Calculated properties

1. Y3CuN (Cmcm): r2SCAN 4d-projected electron count per Y site in the occupied bands 1.9, band center ε_4d − E_F of occupied Y states -1.80 eV, 3d-projected electron count per Cu site in the occupied bands 9.7, band center ε_3d − E_F of occupied Cu states -3.05 eV, 2p-projected electron count per N site in the occupied bands 4.2, band center ε_2p − E_F of occupied N states -3.35 eV
2. Ge3Cl5F (Cm, No. 8): r²SCAN+rVV10 2p-projected electron count per F site in the occupied bands 5.6, occupied F 2p band center relative to the valence band maximum -4.52 eV
3. C12H10CuN12 (P-1): r²SCAN+rVV10 1s-projected electron count per H site in the occupied bands 0.6, occupied H 1s band center relative to the valence band maximum -6.76 eV
4. ThMn12-type ZrFe12 (I4/mmm): r2SCAN 4d-projected electron count per Zr site in the occupied bands 3.1, band center ε_4d − E_F of occupied Zr states -2.38 eV, 3d-projected electron count per Fe site in the occupied bands 6.8, band center ε_3d − E_F of occupied Fe states -2.49 eV
5. Cu2PdTe4 (Imma): r2SCAN 5p-projected electron count per Te site in the occupied bands 4.3, band center ε_5p − E_F of occupied Te states -3.20 eV
6. ZrTi2V (P4/mmm, No. 123): r2SCAN 4d-projected electron count per Zr site in the occupied bands 3.3, band center ε_4d − E_F of occupied Zr states -1.36 eV, 3d-projected electron count per Ti site in the occupied bands 2.9, band center ε_3d − E_F of occupied Ti states -1.35 eV, 3d-projected electron count per V site in the occupied bands 3.9, band center ε_3d − E_F of occupied V states -1.72 eV
7. Pt2Au3 (R-3m, No. 166): r2SCAN 5d-projected electron count per Pt site in the occupied bands 9.0, band center ε_5d − E_F of occupied Pt states -2.88 eV, 5d-projected electron count per Au site in the occupied bands 9.7, band center ε_5d − E_F of occupied Au states -4.28 eV
8. PdGaCrO6 (P4_2nm, No. 102): r2SCAN 4d-projected electron count per Pd site in the occupied bands 7.8, occupied Pd 4d band center relative to the valence band maximum -4.10 eV, 4s-projected electron count per Ga site in the occupied bands 0.5, occupied Ga 4s band center relative to the valence band maximum -6.34 eV, 4p-projected electron count per Ga site in the occupied bands 0.7, occupied Ga 4p band center relative to the valence band maximum -4.60 eV
9. Hf2TcRu (Fm-3m, No. 225): r2SCAN 5d-projected electron count per Hf site in the occupied bands 2.9, band center ε_5d − E_F of occupied Hf states -2.16 eV, 4d-projected electron count per Tc site in the occupied bands 6.3, band center ε_4d − E_F of occupied Tc states -1.58 eV, 4d-projected electron count per Ru site in the occupied bands 7.4, band center ε_4d − E_F of occupied Ru states -2.18 eV
10. Zn2Ga12Al5 (C2/m, No. 12): r2SCAN 3p-projected electron count per Al site in the occupied bands 1.9, band center ε_3p − E_F of occupied Al states -4.53 eV
11. Ir3Si4 (Pnma, No. 62): r2SCAN 5d-projected electron count per Ir site in the occupied bands 8.1, band center ε_5d − E_F of occupied Ir states -4.08 eV, 3p-projected electron count per Si site in the occupied bands 2.7, band center ε_3p − E_F of occupied Si states -5.25 eV
12. TiV5 (P-1, No. 2): r2SCAN 3d-projected electron count per Ti site in the occupied bands 3.0, band center ε_3d − E_F of occupied Ti states -1.60 eV, 3d-projected electron count per V site in the occupied bands 4.0, band center ε_3d − E_F of occupied V states -1.51 eV